Simulation summary

## MgPb2S2Se (P-3m1)
r2SCAN+rVV10 results
conventional cell volume: 144.8 Å³
number of atoms in the cell: 6

## Ca2O5Y2 (P21/m)
DFT-r2SCAN results
unit-cell volume (Z = 4): 503.6 Å³

## RbCu4Br5 (F-43m)
HSEsol results
unit cell volume (Z = 4): 1067 Å³

## MgZnO2 (Pmc21)
PBE+D3(BJ) results
cell volume V: 95.64 Å³
number of atoms in the cell: 8